Calculations on vanadium(II) sulfide (VS) (P6₃/mmc, no. 194) with r2SCAN meta-GGA yield a thermal pressure slope ∂Pth/∂T along a at 300 K of 2.7 MPa/K, a thermal pressure coefficient along the b axis at 300 K of 2.7 MPa/K and a c-axis thermal pressure coefficient at 300 K of 3.3 MPa/K. With r2SCAN meta-GGA, we obtain for rhombohedral lanthanum aluminum oxide (R3̄c, no. 167) a thermal pressure slope ∂Pth/∂T along a at 300 K of 4.2 MPa/K, a thermal pressure coefficient along the b axis at 300 K of 4.2 MPa/K and a c-axis thermal pressure coefficient at 300 K of 5.7 MPa/K. Calculations on Ca4Bi2O9 (P-3c1) with r2SCAN meta-GGA yield a thermal pressure slope ∂Pth/∂T along a at 300 K of 2.8 MPa/K, a thermal pressure coefficient along the b axis at 300 K of 2.8 MPa/K and a c-axis thermal pressure coefficient at 300 K of 2.5 MPa/K.